r²SCAN predicts that orthorhombic O₃SnSr in Pnma has a cell volume of 265.1 Å³ and a number of atoms in the cell of 20.